DFT results

V5Si (R-3m) by HISS → cell volume (hexagonal axes) 231.8 Å³, number of formula units Z 3
α-cadmium(II) sulfate (Pmn2₁) by SevenNet-0 (machine-learned potential) → cell volume 156.8 Å³, number of atoms in the cell 12